Calculated properties

formula & space group & case & functional & result \\
\hline
W2IrAg & Pmmm & - & MACE-MPA-0 (machine-learned potential) & bulk modulus 293 GPa \\
tetragonal Ag$_2$RuZr & I4/mmm, No. 139 & - & SevenNet-l3i5 (machine-learned potential) & elastic constant C$_{44}$ 51.79 GPa; Poisson's ratio ν$_H$ in the Hill approximation 0.379 \\
orthorhombic LaSi & Pnma, No. 62 & keeping the ZrSi lattice & r²SCAN & mean nearest-neighbour (NN) spacing 2.482 angstrom; mean distance d$_{avg}$ of the 7 nearest atoms from the La site 2.841 angstrom \\
Ga4SnSb2Se & I-42m & (102) surface & r2SCAN+rVV10 & surface energy 0.67 J m-2 \\
tetragonal PdRuZr$_2$Sb$_2$ & I-42d, No. 122 & - & r2SCAN shifted to the HSE06 gap & n$_o$(589 nm) 5.43; index of refraction along c at a wavelength of 589 nm 5.59 \\
orthorhombic Pt$_6$B & Fddd, No. 70 & - & r²SCAN & elastic constant C$_{11}$ 382 GPa; elastic constant C$_{12}$ 210 GPa; elastic constant C$_{13}$ 215 GPa; elastic constant C$_{22}$ 305 GPa; elastic constant C$_{23}$ 233 GPa; elastic constant C$_{33}$ 258 GPa \\
monoclinic Tl$_5$AlAu$_6$Ba$_2$ & Pm, No. 6 & - & PBEsol & V/N 24.4 A^3/atom \\
AgTa3O8 & P21/c & - & r²SCAN & Ag 4d orbital occupancy per atom 9.9; occupied Ag 4d band center relative to the valence band maximum -1.17 eV; Ta 5d orbital occupancy per atom 2.3; occupied Ta 5d band center relative to the valence band maximum -4.91 eV; O 2p orbital occupancy per atom 4.9; occupied O 2p band center relative to the valence band maximum -3.69 eV \\